Calculated properties

| crystal | space group | theory | result |
|---|---|---|---|
| trigonal CaZn$_2$P$_2$ | P$\bar{3}$m1, No. 164 | HSEsol | cell volume 93.45 Å³; number of formula units Z 1 |
| monoclinic TaTe$_2$ | C2/m, No. 12 | rVV10 | unit cell volume (Z = 6) 497.5 Å³ |
| ilmenite FeTiO$_3$ | R$\bar{3}$, No. 148 | revPBE+D3 | unit-cell volume (hexagonal axes) 309.3 Å³; number of atoms in the cell 30 |
| rhombohedral Fe$_6$Sn | R$\bar{3}$m, No. 166 | r²SCAN | cell volume (hexagonal axes) 271.9 Å³; number of atoms in the cell 21 |
| trigonal CuAg | P$\bar{3}$m1, No. 164 | GGA-PBEsol | cell volume (Z = 2) 56.91 Å³; volume per atom 14.23 Å³ |
| VGaSi2 | C2 | r²SCAN | volume of the unit cell 2280 Å³; number of formula units Z 40 |
| Cs3US4 | P2/c | r2SCAN+rVV10 | unit cell volume (Z = 2) 553.1 Å³; volume per atom 34.57 Å³ |
| tetragonal TiNiCu$_2$Al$_8$ | P422, No. 89 | EAM (force field) | cell volume 199.9 Å³; number of atoms in the cell 12 |
| cubic RbBa$_3$Ca$_{12}$Nb$_{16}$O$_{48}$ | Fm$\bar{3}$, No. 202 | r²SCAN | volume of the unit cell 4042 Å³; number of atoms in the cell 320; volume per atom 12.63 Å³ |
| monoclinic MoP$_2$ | C2/m, No. 12 | GGA-PBE | conventional cell volume 177.1 Å³; number of atoms in the cell 12 |
| orthorhombic Ce$_2$Cu$_2$AlGa$_5$ | Amm2, No. 38 | PET-OMat-S (machine-learned potential) | volume of the unit cell 375.8 Å³; number of atoms in the cell 20; volume per atom 18.79 Å³ |
| tetragonal YHg$_2$Tl | P4/mmm, No. 123 | r²SCAN | conventional cell volume 98.04 Å³; number of atoms in the cell 4 |